Computed values

orthorhombic caesium tetrafluoroborate [Pnma, orthorhombic] by r²SCAN -> C11 28.7 GPa, C12 15.5 GPa, C13 11.2 GPa, C22 22.0 GPa, C23 8.5 GPa, C33 28.8 GPa
Sr2GdSbO6 [P21/c] by r²SCAN -> C11 227 GPa, C12 115 GPa, C13 86.1 GPa, C22 230 GPa, C23 78.2 GPa, C33 259 GPa